Calculated properties

Q: What does DFT-r2SCAN give for Ta2Se (C2/m, monoclinic)?
A: The volume of the unit cell (24 atoms) is 463.0 Å³.

Task: estimate the DFT (LDA) result for Al2SnTe (I-42d).
Answer: volume of the unit cell 464.6 Å³, number of atoms in the cell 16 and volume per atom 29.04 Å³

Q: What does PBE+D3(BJ) give for SnSe2 (Ibam, orthorhombic)?
A: The volume of the unit cell is 377.4 Å³ and the number of atoms in the cell is 12.

Q: What does PET-MAD-S 1.6 (machine-learned potential) give for TiTaSi2 (R-3m, rhombohedral)?
A: The volume of the unit cell (hexagonal axes) is 197.7 Å³ and the number of formula units Z is 3.

Task: estimate the r2SCAN+rVV10 result for Ba3IrC (Immm, orthorhombic).
Answer: volume of the unit cell (Z = 2) 391.0 Å³

Q: What does PET-OMat-S (machine-learned potential) give for CaPd3Au2 (P6/mmm, hexagonal)?
A: The volume of the unit cell (6 atoms) is 116.7 Å³ and the volume per atom is 19.44 Å³.

Task: estimate the DFT-r2SCAN result for K2SrHgF6 (P21/c, monoclinic).
Answer: volume of the unit cell (Z = 2) 360.2 Å³ and volume per atom 18.01 Å³

Q: What does DFT-PBEsol give for Sc4SeS5 (Pm, monoclinic)?
A: The volume of the unit cell is 216.7 Å³ and the number of atoms in the cell is 10.

Task: estimate the DFT-r2SCAN result for LiCu3O2 (Pn-3m, cubic).
Answer: volume of the unit cell (Z = 2) 126.1 Å³ and volume per atom 10.51 Å³

Task: estimate the r2SCAN+rVV10 result for TmTh2Pt2AgSn3 (Imm2).
Answer: volume of the unit cell (18 atoms) 455.8 Å³

Task: estimate the DFT-r2SCAN result for CsCoBr3 (P63/mmc).
Answer: volume of the unit cell 316.0 Å³ and number of formula units Z 2

Q: What does PET-OMat-S (machine-learned potential) give for Nb2C (Pnnm, orthorhombic)?
A: The volume of the unit cell is 85.29 Å³ and the number of atoms in the cell is 6.

Task: estimate the PET-MAD-S 1.6 (machine-learned potential) result for B2 CdAu (Pm-3m, cubic).
Answer: volume of the unit cell 37.67 Å³, number of atoms in the cell 2 and volume per atom 18.83 Å³

Q: What does r2SCAN+U give for CsNiF4 (I41/a, tetragonal)?
A: The volume of the unit cell is 490.8 Å³ and the number of atoms in the cell is 24.

Q: What does DFT-r2SCAN give for LaZrAs2 (R-3m, rhombohedral)?
A: The volume of the unit cell (hexagonal axes) is 292.0 Å³, the number of formula units Z is 3 and the volume per atom is 24.33 Å³.

Q: What does DFT-PBEsol give for Fe3Co (Cmmm, orthorhombic)?
A: The volume of the unit cell is 87.52 Å³, the number of formula units Z is 2 and the volume per atom is 10.94 Å³.

Q: What does DFT-HSE06 give for Y20Hf9N32 (R32, rhombohedral)?
A: The volume of the unit cell (hexagonal axes) is 2593 Å³ and the number of atoms in the cell is 183.

Q: What does DFT-r2SCAN give for ThNpS2 (R-3m, rhombohedral)?
A: The volume of the unit cell (hexagonal axes, 12 atoms) is 273.7 Å³ and the volume per atom is 22.81 Å³.

Q: What does PET-OMAD-S (machine-learned potential) give for In3SbBi2 (P3m1, trigonal)?
A: The volume of the unit cell (6 atoms) is 220.7 Å³ and the volume per atom is 36.79 Å³.

Task: estimate the DFT-r2SCAN result for Ti2CH (P3m1, trigonal).
Answer: volume of the unit cell 40.92 Å³ and number of formula units Z 1

Task: estimate the DFT-PBEsol result for MgV2O5 (Cmcm, orthorhombic).
Answer: volume of the unit cell 402.0 Å³, number of formula units Z 4 and volume per atom 12.56 Å³

Task: estimate the DFT-r2SCAN result for AgMnAlTe3 (Cm, monoclinic) (remark: not the ground state).
Answer: volume of the unit cell 373.7 Å³, number of atoms in the cell 12 and volume per atom 31.14 Å³

Q: What does SevenNet-0 (machine-learned potential) give for ZnF2 (Fm-3m, cubic)?
A: The volume of the unit cell (Z = 4) is 129.2 Å³.

Q: What does DFT-r2SCAN give for Ba2AgO3 (Immm, orthorhombic)?
A: The volume of the unit cell is 218.2 Å³, the number of formula units Z is 2 and the volume per atom is 18.18 Å³.

Task: estimate the DFT-PBEsol result for TiNiAl5 (Cm, monoclinic).
Answer: volume of the unit cell 212.6 Å³, number of formula units Z 2 and volume per atom 15.18 Å³

Task: estimate the PBE+D3(BJ) result for HfO2 (P-3m1).
Answer: volume of the unit cell (Z = 1) 41.79 Å³

Q: What does DFT-r2SCAN give for CdB2SiO6 (R-3, rhombohedral)?
A: The volume of the unit cell (hexagonal axes) is 273.9 Å³ and the number of formula units Z is 3.

Task: estimate the BEEF-vdW result for K2Sr2STe2 (Immm, orthorhombic).
Answer: volume of the unit cell (14 atoms) 537.2 Å³

Q: What does OFR2 give for Ti2Nb2B3 (R-3m, rhombohedral)?
A: The volume of the unit cell (hexagonal axes) is 270.9 Å³ and the number of atoms in the cell is 21.

Q: What does rev-vdW-DF2 give for SnGe3SSe3 (Pm, monoclinic)?
A: The volume of the unit cell is 190.9 Å³ and the number of atoms in the cell is 8.

Task: estimate the PET-OMAD-S (machine-learned potential) result for MgY3Ga2 (P4/mmm, tetragonal).
Answer: volume of the unit cell 140.1 Å³ and number of atoms in the cell 6

Task: estimate the DFT-PBEsol result for Pb2CoSe2Te (P3m1, trigonal).
Answer: volume of the unit cell (6 atoms) 142.5 Å³ and volume per atom 23.75 Å³